First-principles data

Compound & Symmetry & Functional & Result \\
\hline
yttrium iron aluminum germanide (Y2FeAl4Ge2) & I4/mmm, No. 139 & r²SCAN + spin-orbit coupling & magnetocrystalline anisotropy energy per unit volume 0.029 MJ/m³ \\
Sc2HfFe & Cmcm & r²SCAN + spin-orbit coupling & magnetocrystalline anisotropy energy per unit volume 0.64 MJ/m³; MAE 0.32 meV per magnetic atom \\
lithium manganese iodide (Li2MnI4) & I-42m, No. 121 & r²SCAN + spin-orbit coupling & magnetocrystalline anisotropy energy per unit volume 0.25 MJ/m³; MAE 0.39 meV per magnetic atom \\
orthorhombic MnP & Pnma & r²SCAN + spin-orbit coupling & magnetocrystalline anisotropy energy per unit volume 0.59 MJ/m³; MAE 0.091 meV per magnetic atom \\
Mn2FeRu & P4mm & r²SCAN + spin-orbit coupling & magnetocrystalline anisotropy energy per unit volume -2.35 MJ/m³; MAE -0.26 meV per magnetic atom; spin magnetisation 0.71 T \\
cobalt zinc phosphide (Co12Zn2P7) & P-6, No. 174 & r²SCAN + spin-orbit coupling & magnetocrystalline anisotropy energy per unit volume -0.15 MJ/m³; MAE -0.070 meV per magnetic atom; spin magnetisation 0.12 T \\
Y2FeIr4Si3 & P-4m2 & r²SCAN + spin-orbit coupling & magnetocrystalline anisotropy energy per unit volume 5.65 MJ/m³; MAE 5.9 meV per magnetic atom \\
intermetallic WFe6Al5 & Cmmm, No. 65 & r²SCAN + spin-orbit coupling & magnetocrystalline anisotropy energy per unit volume 0.77 MJ/m³; MAE 0.12 meV per magnetic atom \\
ordered Hf0.25Ti0.75Mn & P4/mmm, No. 123 & r²SCAN + spin-orbit coupling & magnetocrystalline anisotropy energy per unit volume 4.34 MJ/m³; MAE 0.84 meV per magnetic atom; anisotropy field B_a 18 T; hardness parameter κ 3.89; BH_max limit 72 kJ/m³; spin magnetisation 0.60 T \\
intermetallic Ti3Fe2Sn3 & P-62m, No. 189 & r²SCAN + spin-orbit coupling & magnetocrystalline anisotropy energy per unit volume -0.42 MJ/m³; MAE -0.18 meV per magnetic atom \\
Cs2(AsF6)F2 & C2/m & r²SCAN + spin-orbit coupling & magnetocrystalline anisotropy energy per unit volume 0.0037 MJ/m³; MAE 0.0028 meV per magnetic atom \\
Sc2CrZnC & P4/mmm & r²SCAN + spin-orbit coupling & magnetocrystalline anisotropy energy per unit volume -0.36 MJ/m³; MAE -0.18 meV per magnetic atom; spin magnetisation 0.33 T \\
iron gallium nitride (Fe3GaN) & Cmcm, No. 63 & r²SCAN + spin-orbit coupling & magnetocrystalline anisotropy energy per unit volume 0.92 MJ/m³; MAE 0.11 meV per magnetic atom; anisotropy field B_a 4.5 T; hardness parameter κ 2.08; BH_max limit 53 kJ/m³; spin magnetisation 0.52 T \\
zirconium manganese carbide (ZrMnC) & P-62m, No. 189 & r²SCAN + spin-orbit coupling & magnetocrystalline anisotropy energy per unit volume -0.43 MJ/m³; MAE -0.099 meV per magnetic atom; spin magnetisation 0.82 T \\
cesium zinc chromium chloride (CsZnCrCl6) & P312, No. 149 & r²SCAN + spin-orbit coupling & magnetocrystalline anisotropy energy per unit volume 0.0054 MJ/m³; MAE 0.0088 meV per magnetic atom \\
intermetallic RhPdPt2 & R-3m, No. 166 & r²SCAN + spin-orbit coupling & magnetocrystalline anisotropy energy per unit volume 12.1 MJ/m³; MAE 4.5 meV per magnetic atom; anisotropy field B_a 71 T; hardness parameter κ 9.17; BH_max limit 36 kJ/m³; spin magnetisation 0.43 T \\
intermetallic Zr2Co3Zn & R-3m, No. 166 & r²SCAN + spin-orbit coupling & magnetocrystalline anisotropy energy per unit volume -1.69 MJ/m³; MAE -0.31 meV per magnetic atom; spin magnetisation 0.49 T \\
Mn2Si2O7 & C2/m, No. 12 & r²SCAN + spin-orbit coupling & magnetocrystalline anisotropy energy per unit volume 1.73 MJ/m³; MAE 0.66 meV per magnetic atom \\
Rb2NaFeF6 & Fm-3m & r²SCAN + spin-orbit coupling & magnetocrystalline anisotropy energy per unit volume -0.035 MJ/m³ \\
intermetallic MgNb2Co2 & P4/mbm, No. 127 & r²SCAN + spin-orbit coupling & magnetocrystalline anisotropy energy per unit volume 0.79 MJ/m³ \\
manganese titanium oxide (MnTiO3) & R3c, No. 161 & r²SCAN + spin-orbit coupling & magnetocrystalline anisotropy energy per unit volume -0.081 MJ/m³; MAE -0.027 meV per magnetic atom \\
cesium manganese thorium sulfide (CsMnThS3) & Cmcm, No. 63 & r²SCAN + spin-orbit coupling & magnetocrystalline anisotropy energy per unit volume 0.29 MJ/m³; MAE 0.30 meV per magnetic atom; anisotropy field B_a 2.6 T; hardness parameter κ 2.16; BH_max limit 15 kJ/m³; spin magnetisation 0.28 T \\
chromium carbide (Cr2C) & P-3m1, No. 164 & r²SCAN + spin-orbit coupling & magnetocrystalline anisotropy energy per unit volume 0.20 MJ/m³; MAE 0.019 meV per magnetic atom \\
iron rhodium germanide (FeRhGe2) & Pmc2_1, No. 26 & r²SCAN + spin-orbit coupling & magnetocrystalline anisotropy energy per unit volume 0.74 MJ/m³; MAE 0.27 meV per magnetic atom \\